C₁₈H₁₇N₃O (#4) by r²SCAN+rVV10 => electron mass parallel to the b-axis 23 m_e, electron effective mass me* at 5° from a 30 m_e
(VO)₂F₄·3H₂O (#15) by r²SCAN+U+rVV10 => electron effective mass perpendicular to the bc plane 38 m_e
TlTaOBr₂Cl₂ (#5) by r²SCAN+rVV10 => electron effective mass along c 0.44 m_e, electron mass parallel to the b-axis 1.2 m_e
Y₂NpO₆ (#71) by r²SCAN => electron mass parallel to the b-axis 3.5 m_e, me* along a 5.0 m_e, electron effective mass along c 10 m_e